Calculated properties

GaAlN2 (space group I-42d), electrons by r²SCAN with spin–orbit coupling => 300 K Seebeck coefficient when doped to 1e+18 carriers per cubic centimeter -321 uV/K, 300 K Seebeck coefficient when doped to 1e+19 carriers per cubic centimeter -142 uV/K, 300 K Seebeck coefficient when doped to 1e+20 carriers per cubic centimeter -38 uV/K
Ca3Pt2Ga2 (space group Pbcm) by r²SCAN => distance between the nearest platinum and gallium atoms 2.54 angstrom, distance between the nearest calcium and platinum atoms 2.99 angstrom, distance between the nearest calcium and gallium atoms 3.03 angstrom
TaMoTe4, antimony incorporated on the tellurium sublattice (Sb_Te) (site 2 of 4) in a sheet, sublattice concentration 1/24 by r²SCAN => density of states within about 0.4 eV of the Fermi energy 0.373 states/eV per atom
NaW2O5(AsO4) (space group P2_12_12_1), arsenic-on-tungsten antisite defect (As_W), site at 0.11 0.11 0.65, multiplicity 4, Wyckoff letter a by r²SCAN with HSE06 band edges (remark: further charges may be stable) => zero-phonon transition energy for hole capture by the q = -1 defect 1.72 eV, Franck–Condon relaxation energy on hole trapping by the -1 charge state 1.02 eV, crossing-point barrier for nonradiative multiphonon hole capture by the center in charge state -1 0.12 eV
Sr2EuPaO6 (space group C2/m) by r²SCAN => magnetic moment per atom 0.60 Bohr magnetons per atom
La2Mo2O9 (space group P1) by HSE06 => calculated min. direct gap 4.52 eV, calculated Eg (with SOC) 4.46 eV
Mn6RuRh (space group P4/mmm), (3 0 1) surface by r²SCAN => surface energy per unit area 1.98 J m-2
TiCrP8 (space group C2) by PBEsol => calculated electronic band gap 0.00 eV
FeAu2In (space group Pmmm), +1.5% [100] uniaxial strain by HSE06 => calculated electronic band gap 0.00 eV
Sr7Mn4O13 (space group P2_1/c) by r²SCAN+U => magnetic moment per atom 0.00 Bohr magnetons per atom
MnFe3In4O12 (space group Pmmn) by r²SCAN+U => spin-spiral energy gain over the lowest collinear state 4.4 meV per magnetic atom, magnitude of the spin-spiral wave vector q 221 ° per nm, spin-spiral period 16 angstrom, deviation from collinearity of the nearest mutually rotated spins in the spin spiral 75 °
KNaZn2P2 (space group P4mm) by PBEsol => mean atomic volume 20.6 A^3/atom
Y2NiRhO6 (space group P2_1/c) by r²SCAN+U => DOS at the Fermi level 0.14 per eV per atom
pyrite IrTe2, (1 1 0) surface by r²SCAN+rVV10 => surface energy per unit area 0.72 J m-2
Sm(NH2SO3)3·2H2O (space group P-1) by HSE06 (remark: 4f levels left out) => calculated electronic band gap 7.53 eV
CaLa2VO6 (space group P2_1/c) by HSE06 => calculated min. direct gap 2.81 eV
Y4MgZn2Ga (space group R-3m) by r²SCAN => bulk modulus K 60 GPa
SrBiSe2F (space group P4/nmm), (1 1 2) surface, SrSe termination above Bi, from the bulk band edges by HSE06 => surface ionisation energy 4.86 eV
ZrTa2B4 (space group Immm) by r²SCAN => bulk modulus K 278 GPa
chalcopyrite CuInSe2 (space group I-42d), neutral Se vacancy, Se-rich by r²SCAN => formation energy before geometry optimization 3.48 eV, total magnetic moment change ΔM 0.0 μB
CrCu5 (space group Cmmm) by HSE06 (remark: not the ground state) => formation energy 0.07 eV atom⁻¹
Zr5Si3N (space group P6_3/mcm), germanium incorporated on the silicon sublattice (Ge_Si), sublattice concentration 1/12 by PBEsol => substitutional energy 0.01 eV
PdRhF6 (space group R-3) by r²SCAN => mean atomic volume 12.2 A^3/atom
A-site-ordered perovskite SrCu3Ti4O12 by r²SCAN => rigidity modulus 124 GPa, elastic modulus (E) 314 GPa, lateral contraction ratio ν 0.27, mass density 5.37 g/cm³, bulk modulus 225 GPa, universal anisotropy 0.08
Cs7Fe2O8 (space group P2_1/c) by r²SCAN+U => hole mass along the b-axis 10 m0
Ni2Si/4H-SiC(0001) by r²SCAN with HSE06 band edges (remark: this method failed its lab check) => n-type barrier height 1.53 eV, p-type barrier height 1.61 eV [experiment: Ni2Si on SiC (4H): Schottky barrier for electrons = 1.5 eV (effective barrier of inhomogeneous contact, corrected for effective area, modified Richardson plot), Schottky barrier for holes = 0.75 eV (1e+20 carriers per cm³, annealed ohmic contact, Al-implanted p-type (Al concentration given), thermionic field emission fit, contact resistivity vs temperature)]
GaSb/AlP1−xSbx (x = 0.875), pseudomorphic on GaSb(001) by HSE06 with spin–orbit coupling => conduction band offset of the second layer with respect to the first layer 0.296 eV, valence band offset of the first layer with respect to the second layer 0.504 eV, calculated band gap of the first layer 0.589 eV, calculated band gap of the second layer 1.390 eV
ordered MgS0.25Se0.75 (space group Pm-3m), -1.5% [001] uniaxial strain by PBEsol => softest optical mode frequency at q = 0 (negative if unstable) 76.76 cm⁻¹, relative permittivity εr (electronic contribution, averaged over directions) 6.384, long-wavelength refractive index n∞ averaged over polarisation directions 2.527
CaBiO3 (space group R3) by r²SCAN with spin–orbit coupling (remark: The undoped crystal's own electrons and holes change the coefficient by 10 μV/K or more up to 10¹⁹ per cm³ at 900 K, and the second set's often at heavier doping and lower temperature too. Those values hang on the gap, and on giving electrons and holes the same relaxation time. r2SCAN usually makes a gap too narrow. HSE06 gives these bands a gap of 1.66 eV) => undoped conductivity σ divided by scattering time τ at 600 K 0.00039 ×10¹⁸ per Ω m s, undoped conductivity σ divided by scattering time τ at 900 K 0.023 ×10¹⁸ per Ω m s
CrI2·2H2O (space group C2/m) by HSE06 => calculated electronic band gap 2.43 eV
AuPS2 (space group Cm), +1.6% [001] uniaxial strain by LDA => mean atomic volume 19.9 A^3/atom
Cs2PaBr5F (space group I4mm) by r²SCAN+rVV10 => density-of-states mass of conduction electrons 11 m0, CB effective density of states at 300 K 9.4e+20 cm^-3, energy offset of the next same-spin conduction band 0.00 eV, separation between the spin-up and spin-down conduction band minima 0.43 eV, effective hole mass for density of states calculations 23 m0, effective density of states at the valence band edge at 300 K 2.7e+21 cm^-3